DFT results

compound, space group, method, result
Ca4Nb2O9, P2_1/c, DFT (r2SCAN), electron effective mass along [010] 0.74 m₀; electron effective mass at 4° from the a axis 4.4 m₀; m_e* at 4° from the ab-plane normal 7.8 m₀
SrCaAuAl, Amm2, SevenNet-0 (machine-learned potential), bulk modulus B 25 GPa